First-principles data

With optB88-vdW, we obtain for GeTe (Pnma) a density ρ of 5.92 g/cm^3. When GeTe (R3m) is measured, the density is 6.19 g/cm³ (298 K).